crystal, space group, system, functional, remark, result
C17H10FN3O2, P-1, -, evGW0@r2SCAN, -, calculated band gap 4.35 eV
Zr2V3Mo, R-3m, -, r²SCAN, -, magnetization 0.038 T; spin polarization at EF 2 %
Sr2PdPt3In4, P-4m2, -, r²SCAN, -, R at λ = 450 nm 49 %; R at λ = 550 nm 64 %; R at λ = 633 nm 64 %; R at λ = 650 nm 65 %
PbZr3O8, I-42m, -, r²SCAN, signs depend on the cell's orientation, r41 3.56 pm/V; r63 1.93 pm/V
La3BeAlS7, P6_3, "substitutional gallium impurity at the beryllium site, in the growth environment that most promotes this defect", r2SCAN with HSE06 band edges, -, defect formation energy at mid-gap -0.53 eV
Cs2YbCl4, I4/mmm, at 4.5 GPa, GGA-PBEsol, -, lowest Γ-point phonon frequency excluding acoustic modes (imaginary reported as negative) 47.34 cm⁻¹
M-yttrium orthotantalate, C2/c, -, SevenNet-l3i5 (machine-learned potential), -, energy relative to the P2/c phase 3.18 meV per atom
FeCr(PO4)2, P2_1/m, -, r2SCAN+U, -, ΔEf -2.32 eV atom⁻¹